Calculated properties

## Sc4Sb3Te (Cmmm, no. 65)
r²SCAN+rVV10, quasi-harmonic to first order, at constant pressure, with the electrons' part, if any results
heat capacity at constant pressure at 300 K by r2SCAN: 195.2 J/(mol K)

## K2LaSb3O10 (P23)
r²SCAN, quasi-harmonic to first order, at constant pressure, with the electrons' part, if any results
heat capacity at constant pressure at 300 K by r2SCAN: 310 J/(mol K)

## ordered Mg0.5Zn0.5Te0.5Se0.5 (R3m, no. 160)
r²SCAN, quasi-harmonic to first order, at constant pressure, with the electrons' part, if any results
heat capacity at constant pressure at 300 K by r2SCAN: 47.4 J/(mol K)

## InGaS3 (Cmc21)
r²SCAN+rVV10, quasi-harmonic to first order, at constant pressure, with the electrons' part, if any results
heat capacity at constant pressure at 300 K by r2SCAN: 113.0 J/(mol K)